Simulation summary

orthorhombic LaBSe3 (Pna2_1)
functional: DFT-PBE
volume of the unit cell: 490.6 Å³
number of formula units Z: 4

orthorhombic PbSnPt2Mg4Sr2 (Amm2)
functional: N12
cell volume V (Z = 2): 489.2 Å³

orthorhombic Mn2Sr2O5 (Pbam)
functional: DFT-r2SCAN
unit cell volume (Z = 2): 224.5 Å³
volume per atom: 12.47 Å³

cubic ZnNi4Hf (F-43m)
functional: PET-OMat-S (machine-learned potential)
cell volume: 305.9 Å³
number of formula units Z: 4
volume per atom: 12.74 Å³